Computed values

Formula  Symmetry  Method  Result
CrB-type calcium monosilicide  -  PBE+D3(BJ)  unit cell volume 182.2 Å³; number of atoms in the cell 8
SnSi3Ge4  P-43m, cubic  DFT (PBEsol)  volume of the unit cell 183.2 Å³; number of formula units Z 1; volume per atom 22.90 Å³
1T-hafnium disulfide  P-3m1, trigonal  PET-OMAD-S+D3(BJ) (machine-learned potential)  unit-cell volume (Z = 1) 60.76 Å³
ordered SnS0.5Se0.25Te0.25  Pm, monoclinic  PET-OMat-S (machine-learned potential)  unit cell volume 230.5 Å³; number of atoms in the cell 8; volume per atom 28.81 Å³
GaAl3AsP3  P3m1  r2SCAN+SOC  unit cell volume 168.6 Å³; number of atoms in the cell 8
BaV3NS4  Pm, monoclinic  r2SCAN meta-GGA  cell volume V (18 atoms) 351.2 Å³
neptunium  Im-3m, cubic  LAK  unit cell volume 35.16 Å³; number of atoms in the cell 2; volume per atom 17.58 Å³
HfHgS2  R-3m, rhombohedral  r2SCAN meta-GGA  cell volume V (hexagonal axes) 308.3 Å³; number of formula units Z 3
RuWMo2  Fm-3m, cubic  PET-MAD-S 1.6 (machine-learned potential)  cell volume V (16 atoms) 244.5 Å³
C14 Laves phase NbFe2  P63/mmc  rev-vdW-DF2  conventional cell volume (12 atoms) 151.2 Å³; volume per atom 12.60 Å³
CaCu2O3  Pmmn  HISS  conventional cell volume (Z = 2) 145.9 Å³
CaSiGeO5  C2/c, monoclinic  r2SCAN+rVV10  cell volume (32 atoms) 343.0 Å³
LiCa3Al6O12  R3m, rhombohedral  r2SCAN meta-GGA  unit cell volume (hexagonal axes) 1084 Å³; number of formula units Z 3; volume per atom 16.43 Å³
ScAgSSe  R3m, rhombohedral  HSE06 hybrid DFT  unit cell volume (hexagonal axes) 270.1 Å³; number of atoms in the cell 12
Ca2Mg3Ag  R-3m, rhombohedral  optPBE-vdW  unit cell volume (hexagonal axes, Z = 3) 470.0 Å³
Ca2Ag3  P-3m1, trigonal  DFT (PBEsol)  unit cell volume 126.8 Å³; number of atoms in the cell 5
bixbyite-type thulium(III) sulfide  -  DFT (PBE)  unit cell volume (Z = 16) 1974 Å³
Ti4InAs3  P63/mmc, hexagonal  MACE-MPA-0 (machine-learned potential)  cell volume V 288.9 Å³; number of atoms in the cell 16; volume per atom 18.06 Å³
CaCuAs  P-6m2, hexagonal  SCAN+rVV10  cell volume 59.59 Å³; number of atoms in the cell 3; volume per atom 19.86 Å³
Pt3Cu3Al2  R-3m, rhombohedral  DFT (PBE)  volume of the unit cell (hexagonal axes, 24 atoms) 334.8 Å³; volume per atom 13.95 Å³
RbLa2CuW4O16  P1, triclinic  HSE06 hybrid DFT  unit-cell volume (Z = 1) 348.2 Å³
AgCuGa2Se2Te2  C2, monoclinic  SevenNet-l3i5 (machine-learned potential)  conventional cell volume (16 atoms) 431.8 Å³; volume per atom 26.99 Å³
Ba6Cu5O15  R32, rhombohedral  DFT (PBEsol)  unit cell volume (hexagonal axes, 78 atoms) 1092 Å³
nickel(II) telluride  P4/nmm, tetragonal  DFT (PBEsol)  volume of the unit cell (4 atoms) 78.52 Å³; volume per atom 19.63 Å³